- Pt₃RhSe₈ (space group R-3m): r2SCAN+rVV10 density of states at the Fermi energy 0.31 per eV per atom
- HfFe2P2 (space group P-3m1): r²SCAN density of states at the Fermi energy 0.56 per eV per atom
- Al₃Ca₂Zn₅ (space group P-4m2): r²SCAN density of states at the Fermi energy 0.39 per eV per atom
- PtScZn₂ (space group Pmmn): r²SCAN density of states at the Fermi energy 0.39 per eV per atom
- Ag₅AsS₅ (space group C2/m): r²SCAN density of states at the Fermi energy 0.38 per eV per atom
- Sr2Ag3InGa4 (space group P-4m2): r²SCAN density of states at the Fermi energy 0.42 per eV per atom
- Fe₃Al (triiron aluminide) (space group I4/mmm): r²SCAN density of states at the Fermi energy 0.51 per eV per atom
- KNi₂P₂ (space group C2/m): r²SCAN density of states at the Fermi energy 0.28 per eV per atom